Simulation summary

NiPdZn2As2 (P-4m2), +0.75% uniaxial strain along [100]
functional: PBEsol+DMFT
electronic heat capacity coefficient γ: 5.370 mJ/(mol K²)